V₇Ta₃Si₆ (Cm), (010) surface, slab: large | the study of adsorption in BEEF-vdW (on RPBE's structures) | spread of the adsorption energy of CO over BEEF-vdW's ensemble 0.15 eV